{"formula": "ScTa3Mn8", "sg": "Cm", "xc": "r²SCAN", "C44 [GPa]": 95.4, "C55 [GPa]": 83.4, "C66 [GPa]": 94.9, "C15 [GPa]": 7.1, "C25 [GPa]": 4.3, "C35 [GPa]": 0.2}
{"formula": "Ca2Ni2Rh", "sg": "Immm, No. 71", "xc": "r²SCAN", "G-modulus [GPa]": 37.0, "modulus of elasticity [GPa]": 96.7, "Poisson ratio (ν)": 0.31, "crystallographic density Dx [g cm⁻³]": 5.44, "bulk modulus (K) [GPa]": 80.6, "AU": 0.86}
{"formula": "CaAuSb", "sg": "P63/mmc, No. 194", "xc": "r²SCAN", "Bader volume averaged over Ca sites [Å3]": 14.7, "Bader volume averaged over Au sites [Å3]": 29.4, "Bader volume averaged over Sb sites [Å3]": 32.7}
{"formula": "ordered Cs0.2K0.8Cl", "sg": "Immm, No. 71", "xc": "r2SCAN+rVV10 shifted to the HSE06 gap", "refractive index in the long-wavelength limit": 1.55, "clamped-ion dielectric permittivity ε(∞)": 2.41, "n at 589 nm": 1.57, "optical anisotropy Δn in the long-wavelength limit": 0.003, "refractive-index anisotropy at 589 nm": 0.003, "νd": 50}
{"formula": "Sr2CaPd9", "sg": "R-3m, No. 166", "xc": "r²SCAN", "number of electrons in occupied 4d states per Pd atom": 9.5, "barycentre of the filled part of the Pd 4d band referenced to the Fermi energy [eV]": -2.47}
{"formula": "TlHgInCl6", "sg": "P312, No. 149", "xc": "HSE06+BSE", "lowest direct exciton binding energy [eV]": 1.139, "lowest bright exciton energy [eV]": 3.285, "refractive index at λ = 589 nm from the Bethe–Salpeter equation": 2.074}
{"formula": "zincblende CdTe", "sg": "F-43m, No. 216", "case": "H in an interstitial position (H_i)", "xc": "HSE06", "(+/−) transition level above the valence band [eV]": 1.34, "(+/−) transition level below the conduction band [eV]": 0.23}
{"formula": "Ba3(BO3)As", "sg": "P63/mmc, No. 194", "case": "Be-for-B substitution (Be_B), at the chemical potential limit most favorable to the defect", "xc": "r2SCAN with HSE06 band edges", "E_f(q = 0, EF = E_VBM) [eV]": 1.08, "E_f(q = -1, EF = E_VBM) [eV]": 1.13}
{"formula": "LaCuZnP2(10-12)", "sg": "P3m1, No. 156", "case": "terminated by P over Zn, from the bulk band edges", "xc": "HSE06", "surface IP [eV]": 4.33}
{"formula": "La2O2Te", "sg": "P63/mmc, No. 194", "xc": "r²SCAN", "C11 [GPa]": 132, "C12 [GPa]": 58.5, "C13 [GPa]": 58.3, "C33 [GPa]": 167, "C44 [GPa]": 54.1}
{"formula": "Bi2NiGeO6", "sg": "R3, No. 146", "xc": "r2SCAN+U", "Ge–O nearest-neighbor distance [Å]": 1.87, "Ni–O nearest-neighbor distance [Å]": 2.02, "Bi–O nearest-neighbor distance [Å]": 2.29}
{"formula": "Pt5Cu3", "sg": "P4/mmm, No. 123", "xc": "MACE-MPA-0 (machine-learned potential)", "elastic tensor component C44 [GPa]": 89.85, "polycrystalline Poisson's ratio ν (Hill average)": 0.342, "aggregate compressional wave velocity VP [km/s]": 4.148, "vt (polycrystal) [km/s]": 2.031, "ΘD (elastic) [K]": 279.8}
{"formula": "BaLaON", "sg": "Pmc21, No. 26", "xc": "r²SCAN", "calculated nonpolar reference bandgap [eV]": 0.99}
{"formula": "NdPt5", "sg": "P6/mmm", "xc": "r²SCAN", "λ": 0.51, "percentage of the electron-phonon coupling constant λ from the three lowest branches [%]": 35, "Tc (superconducting, no 4f moments) [K]": 0.70, "SC transition temperature including gap anisotropy in the absence of 4f moments [K]": 0.88, "McMillan Tc neglecting 4f magnetic moments [K]": 0.80, "superconducting Tc^AD with 4f magnetism ignored [K]": 0.82}
{"formula": "MgZn3SeTe3", "sg": "R3m", "xc": "r²SCAN", "hole effective mass (harmonic mean over directions) [mₑ]": 0.284}
{"formula": "In3AsSe3(001)", "sg": "Cm, No. 8", "xc": "r2SCAN+rVV10", "remark": "perhaps lowered by a distortion", "surface energy γ [J/m^2]": 0.57}
{"formula": "Li2CdGeCl6", "sg": "R3", "xc": "r²SCAN", "electron effective mass in the ab plane [mₑ]": 1.4, "effective electron mass in the c direction [mₑ]": 0.82}
{"formula": "Ag2HgSnSe3S", "sg": "Cm, No. 8", "xc": "r2SCAN+rVV10", "G-modulus [GPa]": 11.3, "modulus of elasticity [GPa]": 31.0, "Poisson ratio (ν)": 0.37, "crystallographic density Dx [g cm⁻³]": 6.27, "bulk modulus (K) [GPa]": 40.9, "AU": 1.3}
{"formula": "CaYAg2Ge2", "sg": "P-3m1, No. 164", "xc": "GGA-PBEsol", "frequency of the lowest Γ-point optical mode (negative values denote imaginary frequencies) [cm^-1]": -49.45}
{"formula": "La3Ga", "sg": "Pm-3m, No. 221", "xc": "r²SCAN", "imaginary part of the interband dielectric function at 0.5 eV": 55, "imaginary part of the interband dielectric function at 0.75 eV": 40, "imaginary part of the interband dielectric function at 1 eV": 49, "imaginary part of the interband dielectric function at 1.25 eV": 43, "imaginary part of the interband dielectric function at 1.5 eV": 35, "imaginary part of the interband dielectric function at 2 eV": 30}
{"formula": "TiCrMnAl", "sg": "F-43m, No. 216", "xc": "r²SCAN", "remark": "doubtful", "lattice parameter a [Å]": 6.050, "crystallographic density Dx [g cm⁻³]": 5.452, "mean nearest-neighbour distance [Å]": 2.620, "minimum nearest-neighbour distance [Å]": 2.620}
{"formula": "Sc2GeAs", "sg": "Cmcm, No. 63", "xc": "r²SCAN", "average Bader charge of Sc [e]": 1.58, "average Bader charge of Ge [e]": -1.39, "average Bader charge of As [e]": -1.77}
{"formula": "Ag4CdCl8", "sg": "R-3, No. 148", "xc": "HSE06", "maximum absolute local magnetic moment on Ag (atomic-sphere integration) [Bohr magnetons]": 0.28, "maximum absolute local magnetic moment on Cl (atomic-sphere integration) [Bohr magnetons]": 0.26}
{"formula": "KPrS2", "sg": "R-3m, No. 166", "xc": "r2SCAN+rVV10 and r2SCAN", "electron Fröhlich coupling constant": 2.05, "Eb (electron polaron) [meV]": 74, "polaron mass for electrons [mₑ]": 0.86, "Fröhlich α (holes)": 2.47, "polaronic binding energy of a hole [meV]": 90, "effective mass of the hole polaron [mₑ]": 1.5}
{"formula": "R-3m CaGa2As2(10-14) on P4mm BaTiO3(100)", "xc": "r2SCAN+rVV10 with HSE06 band edges", "valence band offset ΔEv (positive if lower in BaTiO3) [eV]": 3.98, "conduction band offset ΔEc (positive if lower in BaTiO3) [eV]": 1.10}
{"formula": "TaS3", "sg": "P21/m, No. 11", "xc": "r2SCAN+rVV10", "remark": "may be too low, without LO-TO splitting", "upper limit of the phonon spectrum [cm^-1]": 397}
{"formula": "Hf2Ti2O", "sg": "P4/mmm, No. 123", "xc": "r²SCAN", "remark": "without LO-TO splitting", "highest phonon wavenumber at q = 0 (without LO–TO splitting) [cm^-1]": 474}
{"formula": "VWMo2", "sg": "P4/mmm, No. 123", "xc": "r²SCAN", "imaginary part of the interband dielectric function at 3 eV": 20, "imaginary part of the interband dielectric function at 5 eV": 20}
{"formula": "PtS", "sg": "P42/m, No. 84", "case": "F-for-S substitution (F_S), at the chemical potential limit most favorable to the defect", "xc": "r2SCAN with HSE06 band edges", "E_f(q = +1, EF = E_VBM) [eV]": 0.45, "E_f(q = 0, EF = E_VBM) [eV]": 1.66}
{"formula": "TaSb2(001) [C2/m]/CaPtF6(01-12) [R-3]", "xc": "r2SCAN+rVV10 with HSE06 band edges", "remark": "this method failed a lab check: a barrier's change between two metals on one substrate", "n-type SBH [eV]": 0.795, "p-type SBH [eV]": 3.85}
{"formula": "SrSnV2O8", "sg": "C2/c, No. 15", "case": "H in an interstitial position (H_i), at the chemical potential limit most favorable to the defect", "xc": "r2SCAN with HSE06 band edges", "E_f(q = +1, EF = E_VBM) [eV]": -2.49, "E_f(q = 0, EF = E_VBM) [eV]": 1.10, "E_f(q = -1, EF = E_VBM) [eV]": 6.65}
{"formula": "BAs(111)B [F-43m] covered by Cu(111) [Fm-3m]", "xc": "r2SCAN+rVV10", "smallest cross-interface atomic separation [Å]": 1.89, "interfacial dipole shift [eV]": -0.318}